Simulation summary

[rVV10] WS2 (space group P63mc), on the lattice of SnS2: mean distance to the nearest neighbour = 2.539 Å, mean distance from the W site to its 6 nearest neighbours = 2.539 Å
[HSE06] Ba2CaS3 (space group Immm), (100) surface, 4.3 Å film: mean distance to the nearest neighbour = 2.815 Å, distance between the film's outermost nuclei = 4.668 Å, shortest distance between two atoms = 2.690 Å
[r²SCAN] WRu3CoSi5 (space group P4mm), (110) surface, 8.2 Å film: mean distance to the nearest neighbour = 2.411 Å, distance between the film's outermost nuclei = 6.519 Å, shortest distance between two atoms = 2.231 Å
[GGA-PBEsol] monoclinic iron titanium telluride (FeTi2Te4) (space group C2/m), keeping the FeCr2Te4 lattice: mean distance to the nearest neighbour = 2.616 Å, mean distance from the Ti site to its 7 nearest neighbours = 2.737 Å
[r²SCAN] tetragonal barium nickel gold phosphide (BaNiAuP) (space group P4/nmm), (101) slab, d_slab = 3.7 Å: mean distance to the nearest neighbour = 2.536 Å, distance between the film's outermost nuclei = 2.963 Å, shortest distance between two atoms = 2.142 Å
[r²SCAN] monoclinic iron cobalt germanide (Fe5Co4Ge) (space group C2/m), (100) slab, d_slab = 17.2 Å: mean distance to the nearest neighbour = 2.419 Å, distance between the film's outermost nuclei = 16.12 Å, shortest distance between two atoms = 2.370 Å
[GGA-PBEsol] monoclinic LaFCl2 (space group C2/c), keeping the TbFCl2 lattice: mean distance to the nearest neighbour = 2.499 Å, mean distance from the La site to its 2 nearest neighbours = 2.232 Å
[GGA-PBEsol] cubic Re-Fe-In compound ReFe2In (space group Fm-3m), keeping the MnFe2In lattice: mean distance to the nearest neighbour = 2.546 Å, mean distance from the Re site to its 8 nearest neighbours = 2.546 Å
[r²SCAN] monoclinic calcium lanthanum nitride (Ca5LaN4) (space group C2/m), (100) slab, d_slab = 7.6 Å: mean distance to the nearest neighbour = 2.429 Å, distance between the film's outermost nuclei = 4.976 Å, shortest distance between two atoms = 2.376 Å
[r²SCAN+D3(BJ)] C7H9NO2Se (space group P1), on the lattice of C7H9NO2S: mean distance to the nearest neighbour = 1.187 Å, mean distance from the Se site to its 4 nearest neighbours = 1.734 Å
[r²SCAN] tetragonal Sr-Ca-La-Rh compound SrCa2LaRh (space group P4/mmm), keeping the SrCa2LaNi lattice: mean distance to the nearest neighbour = 3.027 Å, mean distance from the Rh site to its 6 nearest neighbours = 2.838 Å
[r²SCAN] rhombohedral indium selenide (In3Se) (space group R-3m), (10-10) slab, d_slab = 3.4 Å: mean distance to the nearest neighbour = 2.849 Å, distance between the film's outermost nuclei = 4.393 Å, shortest distance between two atoms = 2.673 Å
[r²SCAN+D3(BJ)] rhombohedral aluminum telluride (AlTe) (space group R-3m), (0001) biaxial strain, ε∥ = +1.5%, ε⊥ = 0: mean distance to the nearest neighbour = 2.617 Å, shortest distance from Al to its first shell of neighbours = 2.541 Å, longest distance from Al to its first shell of neighbours = 2.692 Å
[r²SCAN] monoclinic titanium molybdenum tungsten carbide (Ti4MoWC4) (space group Pm), (001) biaxial strain, ε∥ = +1.5%, ε⊥ = 0: mean distance to the nearest neighbour = 2.125 Å, shortest distance from Ti to its first shell of neighbours = 2.107 Å, longest distance from Ti to its first shell of neighbours = 2.211 Å
[r²SCAN] monoclinic Sc-Pt-Sn compound Sc2PtSn (space group P21/m), (010) slab, d_slab = 6.6 Å: mean distance to the nearest neighbour = 2.765 Å, distance between the film's outermost nuclei = 5.004 Å, shortest distance between two atoms = 2.605 Å
[r²SCAN+D3(BJ)] 1T-HfTe2 (space group P-3m1), (0001) biaxial strain, ε∥ = -3.6%, ε⊥ = 0: mean distance to the nearest neighbour = 2.848 Å, shortest distance from Hf to its first shell of neighbours = 2.848 Å, longest distance from Hf to its first shell of neighbours = 2.848 Å
[r²SCAN] tetragonal magnesium sulfide (MgS) (space group P42/mnm), (110) biaxial strain, ε∥ = +2%, ε⊥ = 0: mean distance to the nearest neighbour = 2.466 Å, shortest distance from S to its first shell of neighbours = 2.460 Å, longest distance from S to its first shell of neighbours = 2.495 Å
[r²SCAN] tetragonal titanium tantalum niobium germanide (Ti2TaNbGe2) (space group P-4m2), keeping the Sc2TaNbGe2 lattice: mean distance to the nearest neighbour = 2.737 Å, mean distance from the Ti site to its 5 nearest neighbours = 2.812 Å
[r²SCAN] tetragonal calcium iridium nickel phosphide (CaIrNiP2) (space group I-4m2), (100) slab, d_slab = 5.9 Å: mean distance to the nearest neighbour = 2.387 Å, distance between the film's outermost nuclei = 4.330 Å, shortest distance between two atoms = 2.236 Å
[r²SCAN] trigonal potassium molybdenum osmium oxide (KMoOsO6) (space group P312) (remark: doubtful: two programs disagree under PBEsol): mean distance to the nearest neighbour = 2.024 Å, lattice constant c = 5.845 Å, mean distance from the Mo site to its 6 nearest neighbours = 1.929 Å
[GGA-PBEsol] cubic Co-Fe compound CoFe (space group Pm-3m), (110) slab, d_slab = 4.0 Å: mean distance to the nearest neighbour = 2.332 Å, distance between the film's outermost nuclei = 1.977 Å, shortest distance between two atoms = 2.332 Å
[r²SCAN] tetragonal strontium silver lithium silicide (SrAgLiSi2) (space group I-4m2), keeping the SrAgCuSi2 lattice: mean distance to the nearest neighbour = 2.585 Å, mean distance from the Li site to its 4 nearest neighbours = 2.568 Å
[GGA-PBEsol] Cs2AgInCl6 double perovskite (space group Fm-3m), on the lattice of Cs2AgBiCl6: mean distance to the nearest neighbour = 2.830 Å, mean distance from the In site to its 6 nearest neighbours = 2.569 Å
[r²SCAN] SnSi5 (space group C222), on the lattice of GeSi5: mean distance to the nearest neighbour = 2.339 Å, mean distance from the Sn site to its 4 nearest neighbours = 2.488 Å
[HSE06] BaIn2Te4 (space group P4/nbm), (101) surface, 13.6 Å film: mean distance to the nearest neighbour = 2.866 Å, distance between the film's outermost nuclei = 12.96 Å, shortest distance between two atoms = 2.625 Å
[HSE06] cubic BaSiF6 (space group Fm-3m), (001) slab, d_slab = 12.8 Å: mean distance to the nearest neighbour = 1.796 Å, distance between the film's outermost nuclei = 11.86 Å, shortest distance between two atoms = 1.631 Å
[HSE06] tetragonal magnesium manganese oxide (Mg3MnO4) (space group I4/mmm), (100) slab, d_slab = 6.4 Å (remark: not the ground state): mean distance to the nearest neighbour = 2.097 Å, distance between the film's outermost nuclei = 4.391 Å, shortest distance between two atoms = 2.071 Å
[GGA-PBEsol] tetragonal yttrium iridium phosphide (YIrP2) (space group I-4m2), keeping the YNiP2 lattice: mean distance to the nearest neighbour = 2.358 Å, mean distance from the Ir site to its 4 nearest neighbours = 2.229 Å
[r²SCAN] orthorhombic lanthanum aluminum silicide (La3Al3Si) (space group Imm2), (010) slab, d_slab = 6.6 Å: mean distance to the nearest neighbour = 2.793 Å, distance between the film's outermost nuclei = 4.407 Å, shortest distance between two atoms = 2.472 Å
[HSE06] tetragonal silver cadmium aluminum sulfide (AgCd2AlS4) (space group I-42m), (100) slab, d_slab = 5.7 Å: mean distance to the nearest neighbour = 2.302 Å, distance between the film's outermost nuclei = 5.783 Å, shortest distance between two atoms = 2.187 Å
[r²SCAN] tetragonal Sc-Pt-Ni compound Sc5PtNi4 (space group P4/mmm), (101) slab, d_slab = 9.3 Å: mean distance to the nearest neighbour = 2.617 Å, distance between the film's outermost nuclei = 8.680 Å, shortest distance between two atoms = 2.522 Å